Calculated properties

As1 Mn3 (#182) by DFT (PBEsol) (remark: not the ground state) → unit-cell volume 112.6 Å³, number of formula units Z 2, volume per atom 14.07 Å³
As2 Ga3 Sb1 (#156) by r2SCAN meta-GGA → unit-cell volume (Z = 1) 148.7 Å³
Au1 Y4 Zn1 (#123) by r2SCAN meta-GGA → unit-cell volume (6 atoms) 161.3 Å³
LaAgPF (P4/nmm) by r2SCAN meta-GGA → unit-cell volume (8 atoms) 146.3 Å³, volume per atom 18.29 Å³
Cu2 P1 Se3 Tl1 (#198) by r2SCAN+rVV10 → unit-cell volume (Z = 4) 707.3 Å³, volume per atom 25.26 Å³
Hf7 O16 Os1 (#1) by r2SCAN meta-GGA → unit-cell volume (Z = 1) 263.5 Å³
MgCoSn (Pnma) by r2SCAN meta-GGA → unit-cell volume (12 atoms) 223.7 Å³
C7 Ge1 Pb2 Si6 (#160) by r2SCAN meta-GGA → unit-cell volume (hexagonal axes, 48 atoms) 638.7 Å³, volume per atom 13.31 Å³
Ga1 In1 Mg1 O4 (#160) by DFT (PBEsol) → unit-cell volume (hexagonal axes) 245.0 Å³, number of formula units Z 3
Kr (#166) by MACE-MPA-0+D3(BJ) (machine-learned potential) → unit-cell volume (hexagonal axes) 449.7 Å³, number of atoms in the cell 9
ThCu2Sn2 (P4/nmm) by r2SCAN meta-GGA → unit-cell volume (10 atoms) 207.8 Å³
Ag3 Cl1 F5 (#44) by r2SCAN+D3(BJ) → unit-cell volume 276.6 Å³, number of atoms in the cell 18
Ga2 Mn2 Yb1 (#139) by DFT (PBEsol) (remark: not the ground state) → unit-cell volume 167.0 Å³, number of formula units Z 2
Cd2Hg2ZnSe5 (Imm2) by PET-OMat-S (machine-learned potential) → unit-cell volume 578.3 Å³, number of formula units Z 2, volume per atom 28.91 Å³
H2 Mg2 O3 (#164) by r2SCAN+rVV10 → unit-cell volume 58.66 Å³, number of formula units Z 1
Au1 F6 Ru1 (#163) by SevenNet-0 (machine-learned potential) → unit-cell volume 237.1 Å³, number of atoms in the cell 16